First-principles data

When rhombohedral ScNiF<sub>6</sub> [#148] is calculated with PET-OMat-S (machine-learned potential), the cell volume (hexagonal axes) is 331.2 Å³ and the number of formula units Z is 3. When trigonal NaLiSc<sub>2</sub>Te<sub>4</sub> [#156] is calculated with r2SCAN+rVV10, the cell volume is 216.6 Å³, the number of atoms in the cell is 8 and the volume per atom is 27.07 Å³. When rhombohedral RbY<sub>3</sub>Zn<sub>4</sub>Te<sub>2</sub> [#160] is calculated with DFT-r2SCAN, the cell volume (hexagonal axes) is 810.0 Å³ and the number of formula units Z is 3. We ran DFT-r2SCAN on hexagonal NaYbSe<sub>2</sub> [#194] and found that its cell volume (Z = 2) is 199.9 Å³ and its volume per atom is 24.99 Å³. We ran rVV10 on trigonal B<sub>2</sub>NSb [#164] and found that its cell volume is 106.4 Å³, its number of formula units Z is 2 and its volume per atom is 13.31 Å³. When defect chalcopyrite HgGa<sub>2</sub>S<sub>4</sub> is calculated with DFT-r2SCAN, the cell volume (14 atoms) is 320.2 Å³. We ran TPSS on c-BN and found that its cell volume is 47.64 Å³ and its number of atoms in the cell is 8. We ran DFT-r2SCAN on cubic Th<sub>7</sub>ZrN<sub>8</sub>H<sub>8</sub> [#216] and found that its cell volume (Z = 4) is 1353 Å³. We ran DFT-r2SCAN on ScRhIn2 [Cmcm] and found that its cell volume is 323.0 Å³ and its number of formula units Z is 4. We ran r2SCAN+rVV10 on rhombohedral Zr<sub>2</sub>B [#166] and found that its cell volume (hexagonal axes) is 304.0 Å³ and its number of atoms in the cell is 18. When Na2TeO3 [P-3] is calculated with DFT-PBEsol, the cell volume (12 atoms) is 180.4 Å³. When Na2MgGeTe4 [I-4] is calculated with DFT-PBEsol, the cell volume (Z = 2) is 536.2 Å³ and the volume per atom is 33.51 Å³. When tetragonal HfTiO<sub>4</sub> [#141] is calculated with PET-OMAD-S (machine-learned potential), the cell volume (24 atoms) is 287.4 Å³. When YF3 [Cmcm] is calculated with r2SCAN+rVV10, the cell volume is 189.0 Å³ and the number of atoms in the cell is 16. We ran DFT-PBE on Al2H [R-3m] and found that its cell volume (hexagonal axes) is 106.8 Å³ and its number of atoms in the cell is 9. When ZnYSn2 [P4/mmm] is calculated with DFT (LDA), the cell volume is 86.77 Å³ and the number of atoms in the cell is 4.